Compound	Space group	Theory	Mean interband ε2 from 800 to 2500 nm
Ti₂TaRh₅	Pbam, #55	r2SCAN	47